Computed values

r²SCAN predicts that the (010) surface plane of Ga1 Ge1 Hf1 (space group Cmcm, #63) has a r²SCAN adsorption energy E_ads of molecularly adsorbed CH4 of -0.06 eV.